DFT (r2SCAN) run on NdEr3S6 [P21/m] (remark: 4f levels left out) finished: gap slope with pressure = -36.9 meV/GPa, calculated gap slope with log volume = 2.93 eV, calculated least direct gap slope with log volume = 2.93 eV, hydrostatic bulk modulus = 79.5 GPa